First-principles data

| Compound | Symmetry | Functional | Net magnetic moment [μB per atom] |
|---|---|---|---|
| YbAu2 | I4/mmm | DFT-r2SCAN | 0.0 |
| NbInSrBaO6 | F-43m | DFT-r2SCAN | 0.0 |
| K2OsNbO6 | P63mc | DFT-r2SCAN | 0.0 |
| RbTlCl4 | I41/a | DFT-r2SCAN | 0.0 |
| PdK2P2 | Cmcm | r²SCAN+rVV10 | 0.0 |
| potassium lanthanum fluoride | P4/mmm | DFT-r2SCAN | 0.0 |
| HgTlLiSe2 | I-4m2 | r²SCAN+rVV10 | 0.0 |
| trirutile magnesium tantalate | - | DFT-r2SCAN | 0.0 |
| CuBrCl8 | P-1 | DFT-PBE | 0.0 |
| CoLaB | P4/nmm | r²SCAN+rVV10 | 0.1 |
| La2BaON2 | Cm | DFT-r2SCAN | 0.0 |
| Sc2Se3 | P3m1 | DFT-r2SCAN | 0.0 |
| PdEuSi | I4_1md | DFT-r2SCAN | 0.0 |
| strontium indate | Fd-3m | r²SCAN+rVV10 | 0.0 |
| Rh5TlS8 | C2/m | DFT-r2SCAN | 0.0 |
| AgSeS2 | P2/c | DFT-PBE | 0.0 |